Crystal & Space group & Method & Result \\
\hline
LaPd2Ga2 & P4/nmm & r2SCAN meta-GGA & ⟨V_Bader⟩(La) 22.1 Å^3; ⟨V_Bader⟩(Pd) 21.8 Å^3; ⟨V_Bader⟩(Ga) 16.2 Å^3 \\
ordered Cs1.5Na0.5TcO4 & No. 12 & r2SCAN meta-GGA & ⟨V_Bader⟩(Cs) 34.1 Å^3; ⟨V_Bader⟩(Na) 9.3 Å^3; ⟨V_Bader⟩(Tc) 12.1 Å^3; ⟨V_Bader⟩(O) 18.4 Å^3 \\
K3TmSb2O6 & No. 164 & r2SCAN meta-GGA & ⟨V_Bader⟩(K) 19.1 Å^3; ⟨V_Bader⟩(Tm) 12.2 Å^3; ⟨V_Bader⟩(Sb) 26.1 Å^3; ⟨V_Bader⟩(O) 16.4 Å^3 \\
LaMgCu4Al2 & No. 166 & r2SCAN meta-GGA & ⟨V_Bader⟩(La) 23.8 Å^3; ⟨V_Bader⟩(Mg) 5.8 Å^3; ⟨V_Bader⟩(Cu) 21.2 Å^3; ⟨V_Bader⟩(Al) 11.8 Å^3 \\
La4As2O3S6 & No. 45 & r2SCAN meta-GGA & ⟨V_Bader⟩(La) 19.8 Å^3; ⟨V_Bader⟩(As) 23.5 Å^3; ⟨V_Bader⟩(O) 12.9 Å^3; ⟨V_Bader⟩(S) 28.9 Å^3 \\
MgRh2Ga2 & No. 127 & r2SCAN meta-GGA & ⟨V_Bader⟩(Mg) 6.0 Å^3; ⟨V_Bader⟩(Rh) 20.9 Å^3; ⟨V_Bader⟩(Ga) 13.2 Å^3 \\
cubic PbMnO3 & - & r²SCAN+U & ⟨V_Bader⟩(Pb) 17.4 Å^3; ⟨V_Bader⟩(Mn) 6.7 Å^3; ⟨V_Bader⟩(O) 11.0 Å^3 \\
SrPd4Si12 & No. 204 & r2SCAN meta-GGA & ⟨V_Bader⟩(Sr) 17.6 Å^3; ⟨V_Bader⟩(Pd) 20.2 Å^3; ⟨V_Bader⟩(Si) 16.4 Å^3 \\
PrRu3B2 & P6/mmm & r2SCAN meta-GGA & ⟨V_Bader⟩(Pr) 17.4 Å^3; ⟨V_Bader⟩(Ru) 15.7 Å^3; ⟨V_Bader⟩(B) 8.2 Å^3 \\
CeCrB4 & Pbam & r2SCAN meta-GGA & ⟨V_Bader⟩(Ce) 16.3 Å^3; ⟨V_Bader⟩(Cr) 9.7 Å^3; ⟨V_Bader⟩(B) 8.9 Å^3 \\
Sn3TeS8 & No. 166 & r²SCAN+rVV10 & ⟨V_Bader⟩(Sn) 14.5 Å^3; ⟨V_Bader⟩(Te) 19.1 Å^3; ⟨V_Bader⟩(S) 27.7 Å^3 \\
BaAu11Zn & C2/m & r2SCAN meta-GGA & ⟨V_Bader⟩(Ba) 23.5 Å^3; ⟨V_Bader⟩(Au) 19.8 Å^3; ⟨V_Bader⟩(Zn) 11.7 Å^3 \\
Y5Rh4Si10 & P4/mbm & r2SCAN meta-GGA & ⟨V_Bader⟩(Y) 14.7 Å^3; ⟨V_Bader⟩(Rh) 20.7 Å^3; ⟨V_Bader⟩(Si) 18.1 Å^3 \\
UPTe & No. 139 & r2SCAN meta-GGA & ⟨V_Bader⟩(U) 20.1 Å^3; ⟨V_Bader⟩(P) 20.5 Å^3; ⟨V_Bader⟩(Te) 32.6 Å^3 \\
BaSr5S6 & No. 12 & r²SCAN+rVV10 & ⟨V_Bader⟩(Ba) 26.1 Å^3; ⟨V_Bader⟩(Sr) 19.1 Å^3; ⟨V_Bader⟩(S) 36.0 Å^3 \\
Lu2GeBr2 & No. 166 & r²SCAN+rVV10 & ⟨V_Bader⟩(Lu) 15.2 Å^3; ⟨V_Bader⟩(Ge) 31.4 Å^3; ⟨V_Bader⟩(Br) 36.4 Å^3 \\
Ni3Pt & No. 59 & r2SCAN meta-GGA & ⟨V_Bader⟩(Ni) 10.3 Å^3; ⟨V_Bader⟩(Pt) 16.8 Å^3 \\
Y4MgNi & No. 216 & r2SCAN meta-GGA & ⟨V_Bader⟩(Y) 23.3 Å^3; ⟨V_Bader⟩(Mg) 29.1 Å^3; ⟨V_Bader⟩(Ni) 32.9 Å^3 \\
WFe4Pt & F-43m & r2SCAN meta-GGA & ⟨V_Bader⟩(W) 15.4 Å^3; ⟨V_Bader⟩(Fe) 10.5 Å^3; ⟨V_Bader⟩(Pt) 18.5 Å^3 \\
ScRhAu2 & No. 119 & r2SCAN meta-GGA & ⟨V_Bader⟩(Sc) 9.9 Å^3; ⟨V_Bader⟩(Rh) 17.8 Å^3; ⟨V_Bader⟩(Au) 19.6 Å^3 \\
Cs2SbBr6Cl & No. 225 & r²SCAN+rVV10 & ⟨V_Bader⟩(Cs) 42.3 Å^3; ⟨V_Bader⟩(Sb) 16.2 Å^3; ⟨V_Bader⟩(Br) 38.4 Å^3; ⟨V_Bader⟩(Cl) 27.7 Å^3 \\
Mg2Ni4Si3 & Cmce & r2SCAN meta-GGA & ⟨V_Bader⟩(Mg) 5.5 Å^3; ⟨V_Bader⟩(Ni) 15.0 Å^3; ⟨V_Bader⟩(Si) 14.7 Å^3 \\
Rb3NaCe3S8 & No. 166 & r²SCAN+rVV10 & ⟨V_Bader⟩(Rb) 29.0 Å^3; ⟨V_Bader⟩(Na) 9.2 Å^3; ⟨V_Bader⟩(Ce) 18.7 Å^3; ⟨V_Bader⟩(S) 34.8 Å^3 \\
Zr2ZnSb & No. 11 & r2SCAN meta-GGA & ⟨V_Bader⟩(Zr) 16.9 Å^3; ⟨V_Bader⟩(Zn) 20.1 Å^3; ⟨V_Bader⟩(Sb) 28.9 Å^3 \\
YMgCo & No. 63 & r2SCAN meta-GGA & ⟨V_Bader⟩(Y) 17.8 Å^3; ⟨V_Bader⟩(Mg) 23.3 Å^3; ⟨V_Bader⟩(Co) 24.8 Å^3 \\
MgCoP2O7 & No. 2 & r²SCAN+U & ⟨V_Bader⟩(Mg) 5.1 Å^3; ⟨V_Bader⟩(Co) 10.5 Å^3; ⟨V_Bader⟩(P) 2.7 Å^3; ⟨V_Bader⟩(O) 14.6 Å^3 \\
Yb3AuO6 & No. 2 & r2SCAN meta-GGA & ⟨V_Bader⟩(Yb) 12.1 Å^3; ⟨V_Bader⟩(Au) 17.0 Å^3; ⟨V_Bader⟩(O) 12.7 Å^3 \\
MgVPd14 & No. 123 & r2SCAN meta-GGA & ⟨V_Bader⟩(Mg) 5.2 Å^3; ⟨V_Bader⟩(V) 10.0 Å^3; ⟨V_Bader⟩(Pd) 15.9 Å^3 \\
RbHgSiTe3 & C2/m & r²SCAN+rVV10 & ⟨V_Bader⟩(Rb) 29.6 Å^3; ⟨V_Bader⟩(Hg) 31.0 Å^3; ⟨V_Bader⟩(Si) 16.2 Å^3; ⟨V_Bader⟩(Te) 44.7 Å^3 \\
Sc3ZnO & No. 176 & r2SCAN meta-GGA & ⟨V_Bader⟩(Sc) 12.9 Å^3; ⟨V_Bader⟩(Zn) 32.9 Å^3; ⟨V_Bader⟩(O) 11.5 Å^3 \\
FeGa(BO3)2 & R-3 & r²SCAN+U & ⟨V_Bader⟩(Fe) 7.6 Å^3; ⟨V_Bader⟩(Ga) 6.9 Å^3; ⟨V_Bader⟩(B) 1.4 Å^3; ⟨V_Bader⟩(O) 11.8 Å^3 \\
C30H24MnN4O8 & No. 2 & r²SCAN+rVV10 & ⟨V_Bader⟩(N) 13.1 Å^3; ⟨V_Bader⟩(H) 5.3 Å^3; ⟨V_Bader⟩(Mn) 10.2 Å^3; ⟨V_Bader⟩(C) 9.5 Å^3; ⟨V_Bader⟩(O) 17.2 Å^3 \\